Calculated properties

According to r2SCAN, intermetallic BaAgAu2 [R-3m] has a shear modulus of 21.3 GPa, a Young's modulus of 56.7 GPa, a Poisson ratio of 0.33, a density of 10 g/cm³, a hydrostatic bulk modulus of 53.8 GPa and a universal anisotropy index of 1.1. At the r2SCAN level, intermetallic La2Pd4CuZn3 [P-4m2] shows a shear modulus of 20.3 GPa, a Young's modulus of 57.1 GPa, a Poisson ratio of 0.41, a density of 8.42 g/cm³, a hydrostatic bulk modulus of 102 GPa and a universal anisotropy index of 0.21. At the r2SCAN level, gallium zirconium nitride (GaZr7N8) [Fm-3m] shows a shear modulus of 129 GPa and a Young's modulus of 331 GPa. According to r2SCAN, calcium magnesium fluoride (CaMgF4) [C2/c] has a shear modulus of 43 GPa and a Young's modulus of 111 GPa. At the r2SCAN+rVV10 level, C6H2CaO4S [Pbcm] shows a shear modulus of 15.0 GPa, a Young's modulus of 41.1 GPa, a Poisson ratio of 0.37, a density of 2.12 g/cm³, a hydrostatic bulk modulus of 45.3 GPa and a universal anisotropy index of 2.3. At the r2SCAN level, VMn4Ga3 [P4/mmm] shows a shear modulus of 46.6 GPa, a Young's modulus of 120 GPa, a Poisson ratio of 0.29, a density of 7.01 g/cm³, a hydrostatic bulk modulus of 93.0 GPa and a universal anisotropy index of 3.8. At the r2SCAN level, scandium titanium nitride (Sc4TiN5) [I4/mmm] shows a shear modulus of 178 GPa and a Young's modulus of 422 GPa. At the r2SCAN level, magnesium cobalt iron sulfide (Mg3CoFeS5) [P1] shows a shear modulus of 23 GPa and a Young's modulus of 61 GPa. At the r2SCAN level, yttrium iron germanide (Y3Fe2Ge4) [C2/m] shows a shear modulus of 50.1 GPa, a Young's modulus of 127 GPa, a Poisson ratio of 0.27, a density of 6.36 g/cm³, a hydrostatic bulk modulus of 89.3 GPa and a universal anisotropy index of 0.79. According to r2SCAN, Ni12Ga7GeAs4 [P-6m2] has a shear modulus of 63 GPa and a Young's modulus of 164 GPa. According to r2SCAN, Sr3PtO6 [R-3] has a shear modulus of 29.3 GPa, a Young's modulus of 79.7 GPa, a Poisson ratio of 0.36, a density of 5.76 g/cm³, a hydrostatic bulk modulus of 94.9 GPa and a universal anisotropy index of 0.52. According to r2SCAN, intermetallic YScAu4Ga2 [R-3m] has a shear modulus of 12.6 GPa, a Young's modulus of 36.3 GPa, a Poisson ratio of 0.44, a density of 11.7 g/cm³, a hydrostatic bulk modulus of 102 GPa and a universal anisotropy index of 2.2. At the r2SCAN level, Sc2SbO [Pmmn] shows a shear modulus of 33 GPa and a Young's modulus of 90 GPa. According to r2SCAN, intermetallic TiVAl6 [P4/mmm] has a shear modulus of 106 GPa, a Young's modulus of 247 GPa, a Poisson ratio of 0.17, a density of 3.60 g/cm³, a hydrostatic bulk modulus of 123 GPa and a universal anisotropy index of 0.34. At the r2SCAN level, strontium lead iodide (Sr3PbI8) [P-1] shows a shear modulus of 9 GPa and a Young's modulus of 23 GPa. At the r2SCAN level, zinc hafnium telluride (Zn4HfTe6) [P-3m1] shows a shear modulus of 13 GPa and a Young's modulus of 33 GPa. At the r2SCAN+rVV10 level, SrLa4As5 [Immm] shows a shear modulus of 30.8 GPa, a Young's modulus of 79.8 GPa, a Poisson ratio of 0.29, a density of 5.68 g/cm³, a hydrostatic bulk modulus of 64.4 GPa and a universal anisotropy index of 1.2. According to r2SCAN, V3GeC [Cmcm] has a shear modulus of 105 GPa, a Young's modulus of 270 GPa, a Poisson ratio of 0.29, a density of 6.63 g/cm³, a hydrostatic bulk modulus of 208 GPa and a universal anisotropy index of 0.81. At the r2SCAN+rVV10 level, lanthanum gold sulfide (LaAuS2) [P2_1/m] shows a shear modulus of 15.5 GPa, a Young's modulus of 40.8 GPa, a Poisson ratio of 0.32, a density of 6.01 g/cm³, a hydrostatic bulk modulus of 30.2 GPa and a universal anisotropy index of 3.1. According to r2SCAN, Sr2Ru2CP2 [C2/m] has a shear modulus of 48.5 GPa, a Young's modulus of 123 GPa, a Poisson ratio of 0.27, a density of 5.64 g/cm³, a hydrostatic bulk modulus of 88.3 GPa and a universal anisotropy index of 0.64. According to r2SCAN, Ge5Se4S [C2/m] has a shear modulus of 49.3 GPa, a Young's modulus of 117 GPa, a Poisson ratio of 0.19, a density of 5.44 g/cm³, a hydrostatic bulk modulus of 62.8 GPa and a universal anisotropy index of 0.96. According to r2SCAN, gallium vanadium oxide (GaVO4) [Cmcm] has a shear modulus of 64 GPa and a Young's modulus of 160 GPa. According to r2SCAN+rVV10, KBN2H6 [P2_1] has a shear modulus of 10.2 GPa, a Young's modulus of 25.7 GPa, a Poisson ratio of 0.26, a density of 1.53 g/cm³, a hydrostatic bulk modulus of 16.3 GPa and a universal anisotropy index of 1.6. At the r2SCAN level, intermetallic Mn3Ga [I4/mmm] shows a shear modulus of 50 GPa.